Calculated properties

B2 RuGa; BLYP; cell volume: 29.22 Å³; number of atoms in the cell: 2
TaWMoMn [F-43m]; r²SCAN; conventional cell volume: 239.0 Å³; number of formula units Z: 4
YAu<sub>2</sub>Zn<sub>5</sub> [Immm]; r²SCAN; unit cell volume (16 atoms): 282.1 Å³
Mn<sub>2</sub>ZrSi<sub>4</sub>O<sub>12</sub> [P4/nbm]; r²SCAN+U+rVV10; cell volume V (38 atoms): 418.0 Å³
Hg<sub>5</sub>At<sub>2</sub> [C2/m]; r²SCAN+rVV10; cell volume V (Z = 2): 449.7 Å³
W2SSeTe2 [No. 156]; r²SCAN+D3(BJ); unit cell volume (6 atoms): 133.1 Å³; volume per atom: 22.18 Å³
ScYN2 [P4mm]; PBEsol; unit cell volume (Z = 3): 154.0 Å³
cristobalite-type AlPO4 [I-4]; r²SCAN; volume of the conventional unit cell: 185.4 Å³; number of formula units Z: 2
In<sub>4</sub>BAs<sub>5</sub> [R3m]; r²SCAN; unit cell volume (hexagonal axes): 769.9 Å³; number of formula units Z: 3
Fe<sub>6</sub>SnGe [P4/mmm]; HSE06; volume of the unit cell: 110.3 Å³; number of atoms in the cell: 8
CeGa<sub>2</sub> [P6/mmm]; PBEsol; unit cell volume (Z = 1): 63.47 Å³
GaSc<sub>3</sub>N<sub>3</sub>As [P3m1]; LDA; unit-cell volume (Z = 1): 123.3 Å³; volume per atom: 15.41 Å³
MnRh [Pmma]; r²SCAN (remark: not the ground state; doubtful); unit cell volume: 48.36 Å³; number of formula units Z: 2
SiC [P-6m2]; PET-MAD-S 1.6 (machine-learned potential); conventional cell volume (Z = 1): 17.31 Å³
Ti<sub>5</sub>V<sub>2</sub> [R-3m]; PET-OMat-S (machine-learned potential); cell volume V (hexagonal axes): 341.1 Å³; number of formula units Z: 3; volume per atom: 16.24 Å³
Cs-I; r²SCAN+rVV10; unit cell volume (2 atoms): 234.2 Å³; volume per atom: 117.1 Å³
Rb<sub>2</sub>Li<sub>2</sub>ZrTe<sub>4</sub> [C222]; PET-MAD-S 1.6+D3(BJ) (machine-learned potential); volume of the unit cell: 618.6 Å³; number of atoms in the cell: 18
CuBiO<sub>2</sub> [P4mm]; PBE+D3(BJ); volume of the unit cell (4 atoms): 56.25 Å³
Os<sub>2</sub>Al<sub>3</sub> [I4/mmm]; r²SCAN; volume of the conventional unit cell (10 atoms): 136.7 Å³; volume per atom: 13.67 Å³
Li2NiO2F [C2/m]; r²SCAN+U; volume of the conventional unit cell: 198.0 Å³; number of formula units Z: 4
AsVSe<sub>4</sub> [P-6m2]; PBE+D3(BJ); unit cell volume: 125.3 Å³; number of formula units Z: 1
LiAgGa<sub>2</sub>S<sub>4</sub> [I-4]; optB88-vdW; unit cell volume: 337.1 Å³; number of formula units Z: 2
NiSi [Pmmn]; LDA; unit cell volume: 43.86 Å³; number of atoms in the cell: 4
Li<sub>3</sub>Nd<sub>2</sub>(BO<sub>3</sub>)<sub>3</sub> [P2<sub>1</sub>/c]; r²SCAN+rVV10; volume of the unit cell (Z = 4): 692.2 Å³
LaMg<sub>8</sub>Al<sub>4</sub> [I4/mmm]; r²SCAN; unit cell volume: 558.5 Å³; number of formula units Z: 2
K5GaI6 [C2/m]; r²SCAN+rVV10; unit-cell volume (24 atoms): 999.1 Å³
CuCo7As16O48 [C2/m]; r²SCAN+U; unit cell volume (144 atoms): 1430 Å³
ScSn2TaO6 [P4/mmm]; PBEsol; volume of the conventional unit cell: 131.2 Å³; number of atoms in the cell: 10
TiMo<sub>2</sub>GaC<sub>2</sub> [P6<sub>3</sub>/mmc]; PBEsol; unit-cell volume (12 atoms): 141.7 Å³
HfZrO<sub>4</sub> [P-4m2]; PET-MAD-S 1.6 (machine-learned potential); unit cell volume (6 atoms): 67.24 Å³; volume per atom: 11.21 Å³
NaLiNb2Br12 [Pc]; PBE+D3(BJ); volume of the unit cell (32 atoms): 919.1 Å³
BaPAs [P2<sub>1</sub>/m]; PBEsol; unit cell volume (6 atoms): 156.4 Å³; volume per atom: 26.07 Å³